DFT results

- InSbSe (space group Cm), 121Sb Mössbauer effect: r²SCAN+rVV10 ⟨δ⟩ relative to InSb -2.27 mm/s
- Y6Zn2Sb (space group Immm), 121Sb Mössbauer spectrum: r²SCAN ⟨δ⟩ relative to InSb 1.22 mm/s